First-principles data

Calculations on PbSi4C3Ge2 (space group Imm2) with LDA yield a cell volume (Z = 2) of 317.4 Å³ and a volume per atom of 15.87 Å³.
With GFN1-xTB (tight binding), we obtain for Pb6STe5 (space group C2/m) a cell volume V (Z = 2) of 688.3 Å³ and a volume per atom of 28.68 Å³.
Calculations on C15 YIr2 (space group Fd-3m) with r²SCAN yield a volume of the unit cell of 428.4 Å³ and a number of atoms in the cell of 24.
With r²SCAN, we obtain for NiZr2S4 (space group Cm) a unit cell volume (Z = 2) of 271.0 Å³.
Calculations on TaMn11Ga3Sn (space group Pm-3m) with r²SCAN yield a unit-cell volume of 243.2 Å³ and a number of formula units Z of 1.
Calculations on MnCuB8 (space group C2/m) with PET-OMat-S (machine-learned potential) yield a cell volume V of 156.1 Å³ and a number of formula units Z of 2.
With r²SCAN, we obtain for GdAg11GaAs3Se16 (space group Cm) a cell volume of 1651 Å³ and a number of formula units Z of 2.
With PW91, we obtain for Pt2Ge (space group P63/mmc) a conventional cell volume of 96.19 Å³ and a number of atoms in the cell of 6.
Calculations on SnGeF4 (space group C222_1) with PBE yield a unit cell volume of 463.0 Å³, a number of formula units Z of 4 and a volume per atom of 19.29 Å³.
Calculations on HfSiO4 (space group F-43m) with BLYP yield a conventional cell volume of 569.8 Å³, a number of formula units Z of 4 and a volume per atom of 23.74 Å³.
Calculations on PbSi3 (space group C2/m) with r²SCAN yield a cell volume of 389.4 Å³ and a number of formula units Z of 4.
With PET-MAD-S 1.6 (machine-learned potential), we obtain for ordered Ta0.5Nb0.5 (space group Cmmm) a unit-cell volume of 72.94 Å³ and a number of atoms in the cell of 4.
With PBEsol, we obtain for SrCa3Cl8 (space group Pm-3m) a conventional cell volume of 301.1 Å³ and a number of formula units Z of 1.
With PBEsol, we obtain for Sc5SiSeS3 (space group Cm) a unit cell volume of 362.5 Å³ and a number of formula units Z of 2.
With PET-OMat-S (machine-learned potential), we obtain for CaNi3CuAg (space group Amm2) a unit cell volume (Z = 2) of 183.3 Å³.
With MACE-MPA-0 (machine-learned potential), we obtain for Al2GaAs3 (space group Imm2) a unit cell volume of 281.8 Å³, a number of formula units Z of 2 and a volume per atom of 23.49 Å³.
Calculations on MgIn2Te4 (space group I-4) with r2SCAN+rVV10 yield a unit cell volume (Z = 2) of 492.5 Å³.
Calculations on Sr2CuWO6 (space group I4/m) with r²SCAN yield a cell volume (Z = 2) of 249.8 Å³.
Calculations on Si3Sn (space group P-4m2) with MACE-MPA-0 (machine-learned potential) yield a unit-cell volume of 95.90 Å³ and a number of formula units Z of 1.
With PET-OMat-S (machine-learned potential), we obtain for PdTe2 (space group Pa-3) a unit cell volume (12 atoms) of 299.3 Å³.
Calculations on Ag3Au5Sn8 (space group C2/m) with SevenNet-l3i5 (machine-learned potential) yield a unit cell volume (32 atoms) of 761.6 Å³.
With AM05, we obtain for ZnO (space group P4_2/mmc) a cell volume of 47.92 Å³ and a number of formula units Z of 2.
Calculations on TaRh2Zn (space group I4/mmm) with HSE06 yield a cell volume V (Z = 2) of 115.7 Å³.
Calculations on KAlS3 (space group Cmc2_1) with LDA yield a unit-cell volume (Z = 4) of 436.3 Å³.